First-principles data

Crystal  Symmetry  Case  Method  ⟨δ⟩ relative to the SmPd3 source [mm/s]
Gd4RhCd  F-43m  155Gd Mössbauer spectrum  r2SCAN meta-GGA  0.09